Calculated properties

GGA-PBEsol gives Au4AgIn in C2/m, monoclinic (+0.8% uniaxial strain along [001]) a min. optical phonon freq. at Γ (imag. as negative) of 52.65 cm⁻¹. r²SCAN gives Ba2LaZrO6 in C2/m (-2.4% uniaxial strain along [010], other dimensions held) a min. optical phonon freq. at Γ (imag. as negative) of 76.31 cm⁻¹. r²SCAN gives In4As2NP in Cm, monoclinic (+1% uniaxial strain along [001]) a min. optical phonon freq. at Γ (imag. as negative) of 37.25 cm⁻¹. GGA-PBEsol predicts that In4Al3Sb3As4 in R3m, rhombohedral (on the lattice of In4Ga3Sb3As4) has a min. optical phonon freq. at Γ (imag. as negative) of 23.72 cm⁻¹.